DFT results

Compound & Space group & Method & Largest principal hole effective mass [m0] & Valence-band density-of-states effective mass [m0] & VB effective density of states at room temperature [cm⁻³] \\
\hline
V3S4 & P63/m & hybrid DFT (HSE06) & 4.3 & 5.9 & 3.6e+20 \\